Ba2Ag5Zn5 (Amm2); r²SCAN; unscreened Drude plasma energy 3.47 eV; smallest eigenvalue of the unscreened plasma frequency tensor 3.08 eV; energy of the lowest plasmon mode 8.73 eV; Q$_{LSP}$ (−ε′/ε″) at 633 nm 0.88; solar-weighted absorptance of an optically thick sample 31 %; T$_{vis}$ of a 10 nm film 32 %
SrMgPd$_2$Ge$_2$ (strontium magnesium palladium germanide) (P$\bar{3}$m1, no. 164); r²SCAN; unscreened Drude plasma energy 5.19 eV; smallest eigenvalue of the unscreened plasma frequency tensor 2.53 eV; energy of the lowest plasmon mode 13.98 eV; Q$_{LSP}$ (−ε′/ε″) at 633 nm 0.58; solar-weighted absorptance of an optically thick sample 40 %; T$_{vis}$ of a 10 nm film 49 %